First-principles data

We ran DD-r2SCANH on LaAgCdAs2 (P3m1, no. 156) (using the LaAgCdP2 cell parameters) and found that its calculated VBM–CBM gap is 1.07 eV.
When Sr2Pt (P-62m, no. 189) is calculated with r2SCAN, the calculated VBM–CBM gap is 0.00 eV.
We ran HSE06 on BiAlSn2O8 (Immm) and found that its calculated VBM–CBM gap is 1.65 eV.
We ran HSE06 on Na4YSc3Se8 (R-3m, no. 166) and found that its calculated VBM–CBM gap is 2.31 eV.
When Sr2NiSb2 (C2/m, no. 12) is calculated with r2SCAN+rVV10, the calculated VBM–CBM gap is 0.00 eV.
When Hf3PbO8 (Immm, no. 71) is calculated with GLLB-SC, the calculated VBM–CBM gap is 3.38 eV.
We ran WC on TaNb2Co8Al (R3m) (no spin) and found that its calculated VBM–CBM gap is 0.00 eV.
We ran r2SCAN on Ba3CaPt (Pm-3m, no. 221) and found that its calculated VBM–CBM gap is 0.00 eV.